We ran r2SCAN with HSE06 band edges on a Cl substitutional on O (Cl_O) in CaAg2O4 in I41/a (assuming phase equilibrium with the bulk decomposition products) (remark: further charges may be stable) and found that its defect formation energy E^f for a mid-gap Fermi level is 1.43 eV.

When P vacancy in RuPSe in P21/c (in the growth that favours it most) is calculated with r2SCAN with HSE06 band edges (remark: further charges may be stable), the defect formation energy E^f for a mid-gap Fermi level is 2.18 eV.

When a S interstitial (S_i) in Cd2SeS in P3m1 (at the chemical potential limit most favorable to the defect) is calculated with r2SCAN+rVV10 with HSE06 band edges, the defect formation energy E^f for a mid-gap Fermi level is 1.40 eV.

We ran r2SCAN with HSE06 band edges on a H interstitial defect (H_i) in orthorhombic bismuth vanadate (at the chemical potential limit most favorable to the defect) and found that its defect formation energy E^f for a mid-gap Fermi level is -0.04 eV.